Computed values

rhombohedral Ca4N2ClI (space group R-3m, #166) by GGA-PBEsol → conventional cell volume (hexagonal axes) 485.5 Å³, number of formula units Z 3
orthorhombic SnGe3 (space group Cmcm, #63) by r²SCAN → conventional cell volume 412.3 Å³, number of formula units Z 4
Ga3AlN3P (space group P3m1) by MACE-MPA-0 (machine-learned potential) → conventional cell volume 106.2 Å³, number of atoms in the cell 8
monoclinic NaNbO3 (space group Pc, #7) by r²SCAN → conventional cell volume (Z = 8) 476.8 Å³, volume per atom 11.92 Å³
rhombohedral NiSnO3 (space group R3c, #161) by r²SCAN50 (remark: not the ground state) → conventional cell volume (hexagonal axes, Z = 6) 318.6 Å³
rhombohedral BaYCuAs2 (space group R3m, #160) by r²SCAN → conventional cell volume (hexagonal axes, 30 atoms) 751.8 Å³, volume per atom 25.06 Å³
tetragonal Ti2HfNi (space group P4/mmm, #123) by GGA-PBEsol → conventional cell volume (4 atoms) 63.50 Å³
orthorhombic Mg3ZnSi2O8 (space group Pmc2_1, #26) by rigid-ion Morse (force field) → conventional cell volume 293.5 Å³, number of formula units Z 2
hexagonal Co6MoSi6 (space group P6/mmm, #191) by r²SCAN+rVV10 → conventional cell volume (13 atoms) 146.3 Å³, volume per atom 11.26 Å³
orthorhombic KCu2NbS4 (space group Ama2, #40) by SevenNet-0 (machine-learned potential) → conventional cell volume 775.2 Å³, number of atoms in the cell 32
hexagonal Ta4VN5 (space group P-6m2, #187) by r²SCAN → conventional cell volume 103.7 Å³, number of formula units Z 1
trigonal WNbS3Te (space group P3m1, #156) by PBE+D3(BJ) → conventional cell volume 115.4 Å³, number of formula units Z 1, volume per atom 19.23 Å³
rhombohedral Nb4W2RuCu (space group R-3m, #166) by HISS → conventional cell volume (hexagonal axes) 384.5 Å³, number of formula units Z 3, volume per atom 16.02 Å³
monoclinic Sr2SeI2 (space group C2/m, #12) by MACE-MPA-0+D3(BJ) (machine-learned potential) → conventional cell volume 376.4 Å³, number of formula units Z 2
orthorhombic Ba4AsBr4Cl (space group Immm, #71) by PET-OMat-S (machine-learned potential) → conventional cell volume (20 atoms) 815.9 Å³
NaMg7Hg23BS32 (space group Cm) by HSEsol → conventional cell volume (128 atoms) 3057 Å³
trigonal Sn4S2Se5Te (space group P3m1, #156) by rev-vdW-DF2 → conventional cell volume 313.2 Å³, number of formula units Z 1
cubic NbIrTiAl (space group F-43m, #216) by GGA-PBEsol (remark: not the ground state) → conventional cell volume 245.9 Å³, number of atoms in the cell 16
tetragonal Mg4GeSiO8 (space group I-4, #82) by GGA-PBEsol → conventional cell volume (28 atoms) 325.2 Å³
rhombohedral Na3Cr4F12 (space group R-3, #148) by r²SCAN+U+rVV10 → conventional cell volume (hexagonal axes) 734.2 Å³, number of formula units Z 3, volume per atom 12.88 Å³
monoclinic NbCo (space group P2/m, #10) by SCAN → conventional cell volume 82.53 Å³, number of atoms in the cell 6
trigonal WSiC2 (space group P3m1, #156) by GGA-PBEsol → conventional cell volume 183.1 Å³, number of atoms in the cell 16
hexagonal HoBr2F (space group P6_3/mmc, #194) by r²SCAN+rVV10 → conventional cell volume (Z = 2) 185.6 Å³
YInHfTe5 (space group P21/c) by r²SCAN+rVV10 → conventional cell volume (Z = 8) 2148 Å³